DFT results

indium(III) fluoride in Pnma was studied in DFT-r2SCAN, where its elastic constant (C11) equals 54.4 GPa, its elastic constant (C12) equals -5.7 GPa, its elastic constant (C13) equals 20.2 GPa, its elastic constant (C22) equals 96.6 GPa, its elastic constant (C23) equals -17.8 GPa and its elastic constant (C33) equals 33.9 GPa.

Within r²SCAN+rVV10 and r²SCAN, Ag1 Te2 Tm1 in P-421m is found to have an elastic constant (C11) of 74.4 GPa, an elastic constant (C12) of 36.5 GPa, an elastic constant (C13) of 41.4 GPa, an elastic constant (C33) of 69.4 GPa, an elastic constant (C44) of 29.7 GPa and an elastic constant (C66) of 40.8 GPa.

Within DFT-r2SCAN, As4 Ca5 P4 in C2/m is found to have an elastic constant (C44) of 39.6 GPa, an elastic constant (C55) of 42.3 GPa, an elastic constant (C66) of 37.6 GPa, an elastic constant (C15) of -6.9 GPa, an elastic constant (C25) of 10.5 GPa and an elastic constant (C35) of 0.4 GPa.

Ba2 N8 Si5 in Pmn21 was studied in DFT-r2SCAN, where its elastic constant (C44) equals 113 GPa, its elastic constant (C55) equals 105 GPa and its elastic constant (C66) equals 91.6 GPa.

ordered BaAgAs0.5P0.5 in P-6m2 was studied in r²SCAN+rVV10 and r²SCAN, where its elastic constant (C11) equals 122 GPa, its elastic constant (C12) equals 38.5 GPa, its elastic constant (C13) equals 30.3 GPa, its elastic constant (C33) equals 77.1 GPa and its elastic constant (C44) equals 32.7 GPa.

ordered AgGaTe1.5Se0.5 in C2 was studied in r²SCAN+rVV10, where its elastic constant (C46) equals -1.4 GPa.

Within DFT-r2SCAN, Pt12 Si5 in P4/n is found to have an elastic constant (C16) of 0.9 GPa.

PtAgBi6 in R-3 was studied in r²SCAN+rVV10, where its elastic constant (C15) equals -2.9 GPa.